Calculated properties

According to SCAN, CsSbS2 (space group P21/c, No. 14) has a volume of the conventional unit cell (Z = 4) of 532.3 Å³.
According to DFT-r2SCAN, LiV2S4 (space group Pnnm) has a volume of the conventional unit cell (14 atoms) of 232.7 Å³.
According to DFT-PBEsol, SrMg2N2 (space group P-3m1, No. 164) has a cell volume of 71.27 Å³, a number of formula units Z of 1 and a volume per atom of 14.25 Å³.
At the r²SCAN+rVV10 level, Ag12Ti5SnS18 (space group P3, No. 143) shows a unit cell volume of 713.9 Å³, a number of atoms in the cell of 36 and a volume per atom of 19.83 Å³.
According to DFT-r2SCAN, LiHoO2 (space group P3m1, No. 156) has a unit cell volume of 51.76 Å³, a number of atoms in the cell of 4 and a volume per atom of 12.94 Å³.
According to DFT-HSE06, Sc5Co4Pt (space group P4/mmm, No. 123) has a unit cell volume of 167.4 Å³ and a number of atoms in the cell of 10.
According to DFT-r2SCAN, TiAuAl (space group P63/mmc, No. 194) has a unit cell volume (Z = 2) of 98.70 Å³ and a volume per atom of 16.45 Å³.
According to r²SCAN+rVV10, PdHf2O6 (space group P321, No. 150) has a cell volume of 316.7 Å³ and a number of formula units Z of 3.
At the vdW-DF3-opt2 level, lithium fluoride (space group I4/mmm, No. 139) shows a volume of the unit cell of 83.67 Å³ and a number of formula units Z of 4.
According to DFT-r2SCAN, MgIn5Nb6O24 (space group P-1) has a conventional cell volume of 866.9 Å³ and a number of atoms in the cell of 72.
According to r²SCAN0, PbZr15O32 (space group P1, No. 1) has a volume of the unit cell of 536.6 Å³, a number of atoms in the cell of 48 and a volume per atom of 11.18 Å³.
According to SevenNet-0 (machine-learned potential), Na3TiCo2O6 (space group C2/m, No. 12) has a cell volume V (Z = 2) of 259.2 Å³ and a volume per atom of 10.80 Å³.
At the DFT-r2SCAN level, MoRu2Si (space group P4/mmm, No. 123) shows a unit cell volume of 53.67 Å³ and a number of atoms in the cell of 4.
According to DFT-r2SCAN, RbB5C (space group I4/mmm, No. 139) has a unit cell volume of 291.2 Å³ and a number of formula units Z of 4.
At the DFT-PBEsol level, spinel magnesium orthogermanate shows a conventional cell volume of 565.7 Å³ and a number of formula units Z of 8.
According to WC, calcite-type gallium borate (space group R-3c, No. 167) has a cell volume (hexagonal axes, 30 atoms) of 262.4 Å³.
According to DFT-r2SCAN, CuAl2-type In2Cu (space group I4/mcm, No. 140) has a unit cell volume (12 atoms) of 235.0 Å³.
At the DFT-PBEsol level, In3NPAs (space group P3m1, No. 156) shows a conventional cell volume of 136.6 Å³ and a number of atoms in the cell of 6.
At the DFT-r2SCAN level, In2Al3As4Sb (space group Cm, No. 8) shows a volume of the conventional unit cell of 522.9 Å³ and a number of formula units Z of 2.
At the DFT-HSE06 level, YIO4 (space group P2/c, No. 13) shows a volume of the conventional unit cell of 158.6 Å³ and a number of formula units Z of 2.
According to DFT-r2SCAN, CuBi (space group P63/mmc) has a cell volume of 85.34 Å³ and a number of atoms in the cell of 4.
At the DFT-r2SCAN level, α-tin shows a unit cell volume of 282.9 Å³ and a number of atoms in the cell of 8.
According to r²SCAN+D3, zircon-type terbium phosphate has a unit-cell volume (Z = 4) of 287.3 Å³.
According to PET-OMat-S (machine-learned potential), Ti3Si3N8 (space group P-6) has a unit cell volume of 172.6 Å³ and a number of atoms in the cell of 14.